Computed values

| Compound | Symmetry | Method | Spin–orbit lowering of the HSE06 gap Eg [eV] | non-SOC HSE06 bandgap [eV] |
|---|---|---|---|---|
| Zr2AlSb3 | #115 | HSE06 with spin-orbit coupling | 0.00 | 0.00 |